First-principles data

1. SnCaAgNaS4 (space group No. 82): BLYP atomic volume 29.6 Å3/atom
2. SnZn2SrGe (space group No. 107): HISS atomic volume 22.5 Å3/atom
3. PbGe2Te3 (space group No. 8): PET-OMat-S (machine-learned potential) atomic volume 31.4 Å3/atom
4. Al3Cu (space group No. 86): r2SCAN atomic volume 14.9 Å3/atom
5. Pt3SeS3Te2 (space group P3m1), +2.4% biaxial strain in the (0001) plane: r²SCAN+D3(BJ) atomic volume 20.6 Å3/atom
6. GaVTiC (space group No. 186): r2SCAN atomic volume 12.6 Å3/atom
7. VLa2Te5 (space group No. 6): r²SCAN+rVV10 atomic volume 30.6 Å3/atom
8. Pa2PbNa2O7 (space group No. 44): r2SCAN atomic volume 16.3 Å3/atom